Calculated properties

Mn2MoAl in P4/mmm / r²SCAN / density of electronic states at ε_F 0.59 per eV per atom
SnGeSi2 in I-42d / HSE06 with spin–orbit coupling / intrinsic S at 600 K -98 uV/K / intrinsic S at 900 K -81 uV/K
SrLaTa2O3N3 in P1, electrons / r2SCAN with spin–orbit coupling / Seebeck coefficient α for a doping density of 1e+18/cm³ at 600 K -592 uV/K / Seebeck coefficient α for a doping density of 1e+19/cm³ at 600 K -395 uV/K / Seebeck coefficient α for a doping density of 1e+20/cm³ at 600 K -208 uV/K / Seebeck coefficient α for a doping density of 1e+21/cm³ at 600 K -69 uV/K
CrIr2Pd in R-3m / r²SCAN / ħω_p 5.83 eV / rms Fermi velocity ⟨v_F²⟩^(1/2) 4.69 ×10⁵ m/s / interconnect figure of merit ρλ 7.78 ×10⁻¹⁶ Ω m² / lowest plasma frequency ω_p 3.10 eV / maximum plasma frequency 6.79 eV / ρ × λ (best axis) 5.99 ×10⁻¹⁶ Ω m²
AgAsTeO6 in P-31c / r2SCAN with spin–orbit coupling (remark: The undoped crystal's own electrons and holes change the coefficient by 10 μV/K or more up to 10¹⁸ per cm³ at 600 K and up to 10¹⁹ at 900 K, and the second set's often at heavier doping and lower temperature too. Those values, of which some even have their sign reversed, hang on the gap, and on giving electrons and holes the same relaxation time. r2SCAN usually makes a gap too narrow. HSE06 gives these bands a gap of 2.06 eV) / intrinsic Seebeck coefficient along the a axis at 600 K -514 uV/K / intrinsic Seebeck coefficient along the a axis at 900 K -362 uV/K / thermopower S (undoped, c direction, 600 K) -255 uV/K / thermopower S (undoped, c direction, 900 K) -194 uV/K
NiAlF6 in C2/m, on the lattice of PtAlF6 / r2SCAN+rVV10 / lowest zone-center optical phonon frequency (negative if imaginary) 148.8 cm^-1
CrAl4 in I4/m / r²SCAN / magnetic moment per atom 0.0 μ_B/atom
Ti3Au2In in P4/mmm / PET-OMat-S (machine-learned potential) / Voigt–Reuss–Hill shear modulus 50.66 GPa / Young's modulus (Voigt–Reuss–Hill average) 132.5 GPa / stiffness matrix element C11 152.9 GPa / stiffness matrix element C12 89.89 GPa / stiffness matrix element C13 93.37 GPa / stiffness matrix element C33 180.9 GPa
Mg2Au5Al in Pbam / r²SCAN / imaginary part of the dielectric constant due to interband transitions at 0.5 eV 98 / imaginary part of the dielectric constant due to interband transitions at 0.75 eV 51 / imaginary part of the dielectric constant due to interband transitions at 1 eV 40 / imaginary part of the dielectric constant due to interband transitions at 1.25 eV 32 / imaginary part of the dielectric constant due to interband transitions at 1.5 eV 24 / imaginary part of the dielectric constant due to interband transitions at 2 eV 15
Sr2InGa2 in C2/m / r²SCAN / Ga 4p electron count per atom (filled states) 2.7 / normalized first moment of the occupied Ga 4p projected density of states about E_F -1.70 eV
Cs2RbAsF6 in Fm-3m / HSE / formation enthalpy -2.5 eV per atom
Sr3LaTa3O12 in R3m, electron carriers / HSE06 with spin–orbit coupling / Seebeck coefficient α for a doping density of 1e+18/cm³ at 900 K -727 uV/K / Seebeck coefficient α for a doping density of 1e+19/cm³ at 900 K -529 uV/K / Seebeck coefficient α for a doping density of 1e+20/cm³ at 900 K -334 uV/K / Seebeck coefficient α for a doping density of 1e+21/cm³ at 900 K -159 uV/K
film of Au(001) on MgF2(110) / r2SCAN+rVV10 with HSE06 band edges / Schottky barrier to the conduction band 3.35 eV
Ti2AlSi3 in Amm2 / r²SCAN / density 3.94 g/cm3 / energy above the lowest-energy combination of other phases 7 meV per atom / E_coh per atom 5.05 eV per atom / DOS at E_F 0.33 per eV per atom
MgBeSn2P4 in I-4, temperature: 900, carriers: electrons, doping: 19 / phonons at Γ and the response to a field (r2SCAN+rVV10) / static relative permittivity supplied to AMSET 11.4 / effective polar optical phonon energy 43 meV
Mg4In3Ga2 (100) surface in C2/m, 9.2 Å thick layer / MS-B86bl / calculated bandgap 0.0 eV